According to r2SCAN meta-GGA, ZnAuO2 in R-3m, No. 166 has a DOS at EF of 0.65 per eV per atom. At the r2SCAN meta-GGA level, Ca3Mg2Ga in Cmmm shows a DOS at EF of 0.61 per eV per atom. At the r2SCAN meta-GGA level, La3Co4Si4 in I-43m, No. 217 shows a DOS at EF of 0.42 per eV per atom. At the r2SCAN meta-GGA level, Mn4FeCo10Si5 in R-3m, No. 166 shows a DOS at EF of 0.24 per eV per atom. According to r2SCAN meta-GGA, Mg6PtAg in R-3m has a DOS at EF of 0.28 per eV per atom. According to r2SCAN meta-GGA, BaAg2SnGe in P4/nmm, No. 129 has a DOS at EF of 0.44 per eV per atom. According to r2SCAN meta-GGA, α-zirconium in P63/mmc, No. 194 has a DOS at EF of 0.76 per eV per atom. At the r2SCAN meta-GGA level, Y2ScGe2 in P4/mbm, No. 127 shows a DOS at EF of 0.61 per eV per atom. At the r2SCAN meta-GGA level, ScMg4Rh5 in P4/mmm, No. 123 shows a DOS at EF of 0.43 per eV per atom. According to r2SCAN meta-GGA, Ta3W2Mo in Cmmm, No. 65 has a DOS at EF of 0.72 per eV per atom. At the r2SCAN meta-GGA level, PdAgAu14 in Amm2, No. 38 shows a DOS at EF of 0.37 per eV per atom. According to r2SCAN meta-GGA, Mg2Ir2Zn in Immm has a DOS at EF of 0.44 per eV per atom.